r2SCAN meta-GGA gives NaAg₃Bi₂O₆ (space group No. 182) a magnetic moment of 0.0 μB/atom.